Calculated properties

| compound | space group | method | result |
|---|---|---|---|
| MnSnF4 | I41md | PBE+U | cell volume (24 atoms) 399.4 Å³ |
| Mg6V11TcO36 | Cm | r2SCAN | unit cell volume 1211 Å³; number of atoms in the cell 108 |
| NbMoPt6 | P-6m2, no. 187 | GAM | cell volume (8 atoms) 126.3 Å³; volume per atom 15.79 Å³ |
| ZrHCl | R-3m | r2SCAN | unit cell volume (hexagonal axes) 283.9 Å³; number of atoms in the cell 18 |
| CH4 | I-43m | PET-OMAD-S+D3(BJ) (machine-learned potential) | cell volume V 89.27 Å³; number of formula units Z 2; volume per atom 8.927 Å³ |
| Co2NiAl3 | P4/mmm, no. 123 | r2SCAN | unit-cell volume (Z = 1) 68.55 Å³ |
| KHClI | Pm, no. 6 | PET-OMat-S (machine-learned potential) | unit-cell volume 155.9 Å³; number of formula units Z 1 |
| Rh2NiInB | P4/mmm, no. 123 | HSE03 | cell volume V 65.16 Å³; number of atoms in the cell 5 |
| SrPuO3 | Pnma, no. 62 | r2SCAN+U | unit cell volume (20 atoms) 314.8 Å³; volume per atom 15.74 Å³ |
| KHgSbSe3 | P213, no. 198 | r2SCAN+rVV10 | conventional cell volume (24 atoms) 848.2 Å³; volume per atom 35.34 Å³ |
| Sc3FeAl3Si2 | P-62m, no. 189 | r2SCAN | unit cell volume (Z = 1) 149.8 Å³; volume per atom 16.64 Å³ |
| BaHfS3 | P3m1, no. 156 | PBEsol | cell volume V (5 atoms) 122.1 Å³ |